Calculated properties

Co4 Rh1 Ta1 in F-43m; r²SCAN; log moment slope with log volume: 0.99; hydrostatic bulk modulus: 229 GPa